C18H19NO in P-1 was studied in r2SCAN+rVV10, where its CBM effective mass equals 2.70 m_0. Within DFT (LDA), tetragonal AuCd2AlTe4 in I-42m, tetragonal (remark: doubtful: the gap is so narrow that the bands may be inverted) is found to have a CBM effective mass of 0.03 m_0. Within DFT (r2SCAN), Li2BaCaP2 in P-3m1 is found to have a CBM effective mass of 0.53 m_0. monoclinic NpLi<sub>2</sub>Cs<sub>2</sub>Se<sub>4</sub> in C2/m was studied in r2SCAN+rVV10, where its CBM effective mass equals 7.20 m_0.